First-principles data

Crystal  Symmetry  Functional  Result
Heusler Ni2VSn  Fm-3m  r²SCAN+D3  conventional cell volume 214.2 Å³; number of formula units Z 4; volume per atom 13.39 Å³
NaCl-type SnSe  -  AM05  unit-cell volume 210.9 Å³; number of formula units Z 4
ThVO₄  I4₁/amd  DFT-r2SCAN  unit cell volume (24 atoms) 350.6 Å³; volume per atom 14.61 Å³
W₆Pb₂GeP₃  Cmm2  DFT-PBEsol  unit cell volume 394.7 Å³; number of formula units Z 2; volume per atom 16.45 Å³
In₂SeS  P3m1  PBE+D3(BJ)  unit cell volume 219.5 Å³; number of formula units Z 2
chalcopyrite MgSiP₂  -  DFT-r2SCAN  unit-cell volume 333.7 Å³; number of atoms in the cell 16
V₂O₂F₃  Cc  r²SCAN+U  volume of the conventional unit cell 324.8 Å³; number of atoms in the cell 28
InAl₂NAs₂  P3m1  DFT-r2SCAN  unit cell volume 120.8 Å³; number of atoms in the cell 6
V₂O₃  Ibca  r²SCAN+U  unit cell volume (Z = 16) 832.0 Å³
NaBiSe₂  R3m  r²SCAN-L  unit cell volume (hexagonal axes, Z = 3) 329.0 Å³
TiTcRuZn  F-43m  DFT-r2SCAN  unit cell volume (16 atoms) 224.8 Å³
TiSnPtS₆  P3̄1c  rev-vdW-DF2  unit cell volume (Z = 2) 378.3 Å³; volume per atom 21.02 Å³
CdBr₂  R3̄m  rVV10  conventional cell volume (hexagonal axes, 18 atoms) 530.1 Å³
Al2SiS2  R-3m  r²SCAN+D4  volume of the unit cell (hexagonal axes) 653.1 Å³; number of atoms in the cell 30; volume per atom 21.77 Å³
Mo2AsP  Pmc21  PET-OMat-S (machine-learned potential)  unit cell volume (8 atoms) 124.5 Å³
AlBN₂  P4̄m2  PET-OMAD-S (machine-learned potential)  volume of the unit cell 32.26 Å³; number of formula units Z 1